Computed values

Within DFT (r2SCAN), Zr5Pb3S (#193) is found to have an unscreened plasma frequency of 2.50 eV, a v_F,rms of 3.54 ×10⁵ m/s, a ρλ of 30.1 ×10⁻¹⁶ Ω m², a minimum unscreened plasma frequency of 2.02 eV, a maximum plasma energy ħω_p of 3.26 eV and a figure of merit ρλ along the optimal transport axis of 18.9 ×10⁻¹⁶ Ω m².